Computed values

CaGeO4 in P-1, #2 by r2SCAN => total magnetic moment 0.17 μB per formula unit
USi3 in Pm-3m by PBEsol => magnetic moment 0.00 μB/formula unit
Cr2Sr3S8 in R-3m, #166 by PBEsol (remark: another spin order may be lower) => net moment 2.00 μB/formula unit
Fe2MoB4 in Immm, #71 by LDA (remark: other calculations of this phase find no net moment) => net moment 1.31 μB/formula unit